DFT results

Tl2ThI2Br4 (C2/m); r2SCAN+rVV10; NN Th–Br separation: 2.83 Å; NN Th–I separation: 3.07 Å; NN Tl–Br separation: 3.37 Å
ScPt<sub>2</sub>Ga<sub>2</sub> (P2<sub>1</sub>/m); DFT (r2SCAN); NN Pt–Ga separation: 2.46 Å; NN Sc–Pt separation: 2.82 Å
Zr4Co3Ni (Pmm2); DFT (r2SCAN); NN Zr–Co separation: 2.62 Å; NN Co–Ni separation: 2.63 Å
MoO(P<sub>2</sub>O<sub>7</sub>) (Pnma); DFT (r2SCAN); NN P–O separation: 1.45 Å; NN Mo–O separation: 1.66 Å
Mg4RhGa (C2/c); DFT (r2SCAN); NN Mg–Rh separation: 2.61 Å; NN Mg–Ga separation: 2.83 Å
TiAg<sub>3</sub> (P4/nmm); DFT (r2SCAN); closest Ti–Ti contact distance: 2.79 Å; closest Ag–Ag contact distance: 2.89 Å
Y<sub>2</sub>SnAs (Cmcm); r2SCAN+rVV10; NN Y–As separation: 2.79 Å; closest Sn–Sn contact distance: 3.01 Å
Ra<sub>2</sub>Cu<sub>2</sub>VF<sub>12</sub> (P-1); r2SCAN+U; NN V–F separation: 1.80 Å; NN Cu–F separation: 1.86 Å; NN Ra–F separation: 2.78 Å
Mg<sub>2</sub>Ni<sub>3</sub>Sn<sub>2</sub> (R3m); DFT (r2SCAN); NN Ni–Sn separation: 2.57 Å; NN Mg–Ni separation: 2.58 Å
NiAgIn (Cmcm); DFT (r2SCAN); NN Ni–In separation: 2.64 Å; NN Ni–Ag separation: 2.74 Å
La3CuO2Se3 (Pnma); DFT (r2SCAN); NN La–O separation: 2.32 Å; NN Cu–Se separation: 2.41 Å
Ni8PtGe2 (Immm); DFT (r2SCAN); NN Ni–Ge separation: 2.37 Å; closest Ni–Ni contact distance: 2.46 Å; NN Ni–Pt separation: 2.50 Å
AlTe (C2/m); r2SCAN+rVV10; closest Al–Al contact distance: 2.54 Å; NN Al–Te separation: 2.66 Å
ordered GaTe<sub>0.25</sub>Se<sub>0.75</sub> (P6<sub>3</sub>mc); r2SCAN+rVV10; closest Ga–Ga contact distance: 2.42 Å; NN Ga–Se separation: 2.48 Å; NN Ga–Te separation: 2.60 Å
ScMo<sub>3</sub> (Immm); DFT (r2SCAN); closest Mo–Mo contact distance: 2.67 Å; NN Sc–Mo separation: 2.80 Å
SnS<sub>2</sub> (R-3m); r2SCAN+rVV10; NN Sn–S separation: 2.57 Å